Simulation summary

optB88-vdW run on Sc₅As₄S (space group #87), Sn_As center, substituted fraction x = 1/16 (remark: doubtful: it includes the strain energy of another functional's geometry) finished: energy of substitution = 2.40 eV
r²SCAN+SOC run on In₂PtY₆ (space group #189), Hf_Y center (14-fold site), substituted fraction x = 1/18 (remark: doubtful: it includes the strain energy of another functional's geometry) finished: energy of substitution = 0.43 eV
r²SCAN run on SnCuZr (space group #187), Pb_Sn center, substituted fraction x = 1/12 finished: energy of substitution = 0.78 eV
PBEsol run on NiAs-type titanium monoselenide (space group #194), Pt_Ti center, substituted fraction x = 1/18 finished: energy of substitution = 3.04 eV
HSE06 run on barium metavanadate (space group #21), S_O center (site 1 of 5), substituted fraction x = 1/18 (remark: doubtful: it includes the strain energy of another functional's geometry) finished: energy of substitution = 3.46 eV
HSE06 run on La₅CaS₈ (space group #82), Sr_La center (site 1 of 2), substituted fraction x = 1/10 finished: energy of substitution = -0.22 eV
MACE-MPA-0 (machine-learned potential) run on UPTe (space group I4/mmm), Se substituting for P, 1 in 10 finished: energy of substitution = -0.19 eV
PBEsol run on Rb₂Cs₂OBr₂ (space group #139), S_O center, substituted fraction x = 1/5 finished: energy of substitution = 1.01 eV
PET-OMAD-S (machine-learned potential) run on Co₆MgP₄ (space group #187), Cl_P center (9-fold site), substituted fraction x = 1/12 finished: energy of substitution = 4.47 eV
r²SCAN run on AuAgS4 (space group P2/c), P substituting for S (site 1 of 2), 1 in 16 finished: energy of substitution = 0.63 eV
HSE06 run on InSc₂Se (space group #166), Sn_In center, substituted fraction x = 1/7 finished: energy of substitution = -0.40 eV
PBEsol run on WRh3 (space group P63/mmc), Cd substituting for Rh, 1 in 18 finished: energy of substitution = 1.68 eV